{"formula": "tetragonal AlCu9Ga2", "sg": "P4/mmm, #123", "xc": "DFT-r2SCAN", "DOS at EF [per eV per atom]": 0.29}
{"formula": "Ba2Cu2SbO6", "sg": "C2/m", "xc": "r²SCAN+U", "DOS at EF [per eV per atom]": 0.33}
{"formula": "Sr2Au4Zn3Sn", "sg": "P-4m2", "xc": "DFT-r2SCAN", "DOS at EF [per eV per atom]": 0.35}
{"formula": "HfVB4", "sg": "P6/mmm", "xc": "DFT-r2SCAN", "DOS at EF [per eV per atom]": 0.30}
{"formula": "cubic Al20EuV2", "sg": "Fd-3m, #227", "xc": "DFT-r2SCAN", "DOS at EF [per eV per atom]": 0.34}
{"formula": "pyrite-type MnTe2", "sg": "Pa-3", "xc": "r²SCAN+rVV10", "DOS at EF [per eV per atom]": 0.053}
{"formula": "Sc5AsS5", "sg": "C2/m", "xc": "DFT-r2SCAN", "DOS at EF [per eV per atom]": 0.31}
{"formula": "monoclinic ordered VSe0.5S1.5", "sg": "C2/m, #12", "xc": "r²SCAN+rVV10", "DOS at EF [per eV per atom]": 0.19}
{"formula": "Y8Si3AsTe4", "sg": "R-3m", "xc": "r²SCAN+rVV10", "DOS at EF [per eV per atom]": 0.17}
{"formula": "tetragonal BiPd9Zn2", "sg": "P4/mmm, #123", "xc": "DFT-r2SCAN", "DOS at EF [per eV per atom]": 0.80}
{"formula": "IrTe5", "sg": "C2/m", "xc": "r²SCAN+rVV10", "DOS at EF [per eV per atom]": 0.49}
{"formula": "tetragonal Al4Gd2Ge2Pt", "sg": "I4/mmm, #139", "xc": "DFT-r2SCAN", "DOS at EF [per eV per atom]": 0.34}
{"formula": "Ag2Pd3Se6", "sg": "C2/m", "xc": "DFT-r2SCAN", "DOS at EF [per eV per atom]": 0.46}
{"formula": "monoclinic PdRuTe4", "sg": "P2_1/c, #14", "xc": "DFT-r2SCAN", "DOS at EF [per eV per atom]": 0.72}
{"formula": "Gd3SiI3", "sg": "I4132", "xc": "r²SCAN+rVV10", "DOS at EF [per eV per atom]": 0.35}
{"formula": "tetragonal BCo2GeLa", "sg": "I4mm, #107", "xc": "DFT-r2SCAN", "DOS at EF [per eV per atom]": 0.53}